- monoclinic Zr2PtCu (P21/m): DFT (r2SCAN) unit cell volume (Z = 2) 147.1 Å³
- dhcp Cu: PET-OMAD-S (machine-learned potential) unit cell volume 45.31 Å³, number of atoms in the cell 4